First-principles data

* Sn₂AlGaRh₄ [#47]: HSE06 cell volume V 120.7 Å³, number of formula units Z 1
* Au₃V [#129]: AM05 cell volume V 128.2 Å³, number of atoms in the cell 8, volume per atom 16.02 Å³